First-principles data

Task: estimate the PBEsol result for InIrRhTi (space group I-4m2, No. 119).
Answer: lowest optical-branch frequency at the BZ center (negative for an imaginary mode) 138.6 cm⁻¹

Task: estimate the r2SCAN+SOC result for Ga2IrLuRu (space group I-4m2, No. 119) (in the LaRuIrGa2 lattice).
Answer: electronic density of states near the Fermi level (within about 0.2 eV) 0.325 states/eV per atom

Task: estimate the r2SCAN+rVV10 result for an aluminum (110)/ZrMo2 (110) stack.
Answer: work per unit area to separate the interface into two free surfaces 4.17 J/m², minimum distance across the interface d_min 2.58 Å and contact potential 0.0762 eV

Q: What does HSE06 give for In3TeBr7 (space group Cm)?
A: The calculated 1L band gap is 2.81 eV.